DFT results

Compound & Symmetry & Theory & Result \\
\hline
cubic Laves phase LaPt2 & - & vdW-DF3-opt2 & unit cell volume 475.0 Å³; number of atoms in the cell 24 \\
FeB-type manganese monoboride & Pnma & DFT (PBEsol) & volume of the unit cell (Z = 4) 64.72 Å³; volume per atom 8.090 Å³ \\